{"compound": "LaCoSi2", "space_group": "Cmcm", "method": "GGA-PBEsol", "cell volume V [Å³]": 278.4, "number of formula units Z": 4}
{"compound": "Cs2NaGdCl6", "space_group": "Fm-3m", "method": "r²SCAN", "unit cell volume (40 atoms) [Å³]": 1261}